Simulation summary

Within r2SCAN, boron at an interstitial site in scheelite-type YVO4 is found to have a volume that one added B atom takes up of 7.2 Å³ and a change of the cell's net moment with one B atom added of 3 μB.